Simulation summary

compound; space group; theory; result
Ag₁₆BiGa₇B₈O₃₂; I4̄, tetragonal; r²SCANh; cell volume (Z = 2) 1463 Å³
CdSnAs4; Pnma; r²SCAN+rVV10; volume of the conventional unit cell (24 atoms) 658.8 Å³
In2Al3GaTe5Se; Cm; HSE06+D3; unit cell volume (Z = 2) 772.3 Å³
Mn(BF₄)F₂; P2₁, monoclinic; r²SCAN+U+rVV10; cell volume (16 atoms) 188.3 Å³